hexagonal BaMg$_{6}$Au$_{4}$ [P-6m2, #187] | DFT-r2SCAN | cell volume V (Z = 1): 238.1 Å³
monoclinic In$_{2}$BNP$_{2}$ [Cm, #8] | DFT-PBEsol | cell volume V (Z = 2): 201.9 Å³